Crystal & Theory & Remark & Valence offset (film less substrate) [eV] & Conduction offset (film less substrate) [eV] \\
\hline
P42/nmc ZrO2(100)/Pnma GeS(001) interface & r2SCAN+rVV10 with HSE06 band edges & - & -2.66 & 1.35 \\
R-3c Al2O3(11-23)/Fm-3m RbI(100) interface & r2SCAN+rVV10 with HSE06 band edges & - & -1.08 & 2.51 \\
R3m InSe(0001)/Cmcm CaSO4(100) interface & r2SCAN+rVV10 with HSE06 band edges & - & 3.09 & -4.01 \\
P-4m2 InGaSb2(100) [zincblende (110)]/F-43m CdSe(110) interface & r2SCAN+rVV10 with HSE06 band edges & not checked against measurements & 1.49 & 0.21 \\